At the r2SCAN+rVV10 with HSE06 band edges level, an As substitutional on S (As_S) in tetragonal CsDyS₄ [P4/nbm] shows a unpaired electrons (charge 0) of 1 and a unpaired electrons (charge -1) of 0.00.